{"compound": "SrBi2O6", "space_group": "P63/mcm, No. 193", "system": "CB electrons", "method": "r²SCAN + SOC", "thermopower at 900 K for a doping level of 1e+18 cm⁻³ [μV/K]": -539, "thermopower at 900 K for a doping level of 1e+19 cm⁻³ [μV/K]": -343, "thermopower at 900 K for a doping level of 1e+20 cm⁻³ [μV/K]": -163}
{"compound": "Sr2Ti3O8", "space_group": "C2/m, No. 12", "system": "CB electrons", "method": "HSE06 + SOC", "thermopower at 900 K for a doping level of 1e+18 cm⁻³ [μV/K]": -813, "thermopower at 900 K for a doping level of 1e+19 cm⁻³ [μV/K]": -614, "thermopower at 900 K for a doping level of 1e+20 cm⁻³ [μV/K]": -416, "thermopower at 900 K for a doping level of 1e+21 cm⁻³ [μV/K]": -219}
{"compound": "GaTaO4", "space_group": "I41md, No. 109", "system": "CB electrons", "method": "HSE06 + SOC", "thermopower at 900 K for a doping level of 1e+18 cm⁻³ [μV/K]": -642, "thermopower at 900 K for a doping level of 1e+19 cm⁻³ [μV/K]": -444, "thermopower at 900 K for a doping level of 1e+20 cm⁻³ [μV/K]": -251, "thermopower at 900 K for a doping level of 1e+21 cm⁻³ [μV/K]": -91}
{"compound": "novgorodovaite (Ca2(C2O4)Cl2·2H2O)", "system": "hole transport", "method": "r²SCAN + SOC", "remark": "The holes are so heavy that they may hop rather than move in bands, which the calculation assumes", "thermopower at 900 K for a doping level of 1e+18 cm⁻³ [μV/K]": 834, "thermopower at 900 K for a doping level of 1e+19 cm⁻³ [μV/K]": 635, "thermopower at 900 K for a doping level of 1e+20 cm⁻³ [μV/K]": 437, "thermopower at 900 K for a doping level of 1e+21 cm⁻³ [μV/K]": 236}
{"compound": "AgAlTeSe", "space_group": "Cc", "system": "electrons", "method": "r²SCAN + SOC", "thermopower at 900 K for a doping level of 1e+18 cm⁻³ [μV/K]": -401, "thermopower at 900 K for a doping level of 1e+19 cm⁻³ [μV/K]": -212, "thermopower at 900 K for a doping level of 1e+20 cm⁻³ [μV/K]": -80}
{"compound": "MoS2", "space_group": "P63/mmc, No. 194", "system": "CB electrons", "method": "HSE06 + SOC", "thermopower at 900 K for a doping level of 1e+18 cm⁻³ [μV/K]": -723, "thermopower at 900 K for a doping level of 1e+19 cm⁻³ [μV/K]": -525, "thermopower at 900 K for a doping level of 1e+20 cm⁻³ [μV/K]": -329, "thermopower at 900 K for a doping level of 1e+21 cm⁻³ [μV/K]": -153}
{"compound": "argyrodite Li6O(PO4)Br", "system": "hole transport", "method": "r²SCAN + SOC", "remark": "The holes are so heavy that they may hop rather than move in bands, which the calculation assumes", "thermopower at 900 K for a doping level of 1e+18 cm⁻³ [μV/K]": 943, "thermopower at 900 K for a doping level of 1e+19 cm⁻³ [μV/K]": 744, "thermopower at 900 K for a doping level of 1e+20 cm⁻³ [μV/K]": 546, "thermopower at 900 K for a doping level of 1e+21 cm⁻³ [μV/K]": 348}
{"compound": "Cs2SiP2", "space_group": "Ibam, No. 72", "system": "hole transport", "method": "HSE06 + SOC", "thermopower at 900 K for a doping level of 1e+18 cm⁻³ [μV/K]": 654, "thermopower at 900 K for a doping level of 1e+19 cm⁻³ [μV/K]": 456, "thermopower at 900 K for a doping level of 1e+20 cm⁻³ [μV/K]": 264, "thermopower at 900 K for a doping level of 1e+21 cm⁻³ [μV/K]": 93}
{"compound": "TbAuSn", "space_group": "P63mc", "system": "holes", "method": "DFT-HSE06", "thermopower at 900 K for a doping level of 1e+18 cm⁻³ [μV/K]": -19, "thermopower at 900 K for a doping level of 1e+19 cm⁻³ [μV/K]": -19, "thermopower at 900 K for a doping level of 1e+20 cm⁻³ [μV/K]": -12, "thermopower at 900 K for a doping level of 1e+21 cm⁻³ [μV/K]": 22}
{"compound": "YAsOSe2", "space_group": "P4/nmm, No. 129", "system": "CB electrons", "method": "r²SCAN + SOC", "remark": "The undoped crystal's own electrons and holes change the coefficient by 10 μV/K or more up to 10¹⁹ per cm³ at 300 K, up to 10²⁰ at 600 K and up to 10²⁰ at 900 K, and the second set's often at heavier doping and lower temperature too. Those values hang on the gap, and on giving electrons and holes the same relaxation time. r2SCAN usually makes a gap too narrow", "thermopower at 900 K for a doping level of 1e+18 cm⁻³ [μV/K]": -60, "thermopower at 900 K for a doping level of 1e+19 cm⁻³ [μV/K]": -81, "thermopower at 900 K for a doping level of 1e+20 cm⁻³ [μV/K]": -218, "thermopower at 900 K for a doping level of 1e+21 cm⁻³ [μV/K]": -149}
{"compound": "Li6TeO6", "space_group": "R-3", "system": "holes", "method": "HSE06 + SOC", "thermopower at 900 K for a doping level of 1e+18 cm⁻³ [μV/K]": 875, "thermopower at 900 K for a doping level of 1e+19 cm⁻³ [μV/K]": 677, "thermopower at 900 K for a doping level of 1e+20 cm⁻³ [μV/K]": 478, "thermopower at 900 K for a doping level of 1e+21 cm⁻³ [μV/K]": 278}
{"compound": "LaSc3S6", "space_group": "P21/m", "system": "electrons", "method": "r²SCAN + SOC", "remark": "The undoped crystal's own electrons and holes change the coefficient by 10 μV/K or more up to 10¹⁸ per cm³ at 900 K, and the second set's often at heavier doping and lower temperature too. Those values hang on the gap, and on giving electrons and holes the same relaxation time. r2SCAN usually makes a gap too narrow. HSE06 gives these bands a gap of 1.45 eV", "thermopower at 900 K for a doping level of 1e+18 cm⁻³ [μV/K]": -534, "thermopower at 900 K for a doping level of 1e+19 cm⁻³ [μV/K]": -409, "thermopower at 900 K for a doping level of 1e+20 cm⁻³ [μV/K]": -216, "thermopower at 900 K for a doping level of 1e+21 cm⁻³ [μV/K]": -60}
{"compound": "BaMoON2", "space_group": "C2221, No. 20", "system": "hole transport", "method": "r²SCAN + SOC", "remark": "The undoped crystal's own electrons and holes change the coefficient by 10 μV/K or more up to 10¹⁸ per cm³ at 900 K, and the second set's often at heavier doping and lower temperature too. Those values hang on the gap, and on giving electrons and holes the same relaxation time. r2SCAN usually makes a gap too narrow. HSE06 gives these bands a gap of 1.85 eV", "thermopower at 900 K for a doping level of 1e+18 cm⁻³ [μV/K]": 586, "thermopower at 900 K for a doping level of 1e+19 cm⁻³ [μV/K]": 609, "thermopower at 900 K for a doping level of 1e+20 cm⁻³ [μV/K]": 414, "thermopower at 900 K for a doping level of 1e+21 cm⁻³ [μV/K]": 223}
{"compound": "BaMo2TeO9", "space_group": "P21, No. 4", "system": "CB electrons", "method": "r²SCAN + SOC", "remark": "The electrons are so heavy that they may hop rather than move in bands, which the calculation assumes", "thermopower at 900 K for a doping level of 1e+18 cm⁻³ [μV/K]": -819, "thermopower at 900 K for a doping level of 1e+19 cm⁻³ [μV/K]": -621, "thermopower at 900 K for a doping level of 1e+20 cm⁻³ [μV/K]": -422, "thermopower at 900 K for a doping level of 1e+21 cm⁻³ [μV/K]": -219}
{"compound": "Ag3TaTe4", "space_group": "P-43m", "system": "holes", "method": "HSE06 + SOC", "thermopower at 900 K for a doping level of 1e+18 cm⁻³ [μV/K]": 642, "thermopower at 900 K for a doping level of 1e+19 cm⁻³ [μV/K]": 444, "thermopower at 900 K for a doping level of 1e+20 cm⁻³ [μV/K]": 255, "thermopower at 900 K for a doping level of 1e+21 cm⁻³ [μV/K]": 100}
{"compound": "wurtzite-derived CdGeN2", "system": "hole transport", "method": "r²SCAN + SOC", "thermopower at 900 K for a doping level of 1e+18 cm⁻³ [μV/K]": 836, "thermopower at 900 K for a doping level of 1e+19 cm⁻³ [μV/K]": 643, "thermopower at 900 K for a doping level of 1e+20 cm⁻³ [μV/K]": 445, "thermopower at 900 K for a doping level of 1e+21 cm⁻³ [μV/K]": 248}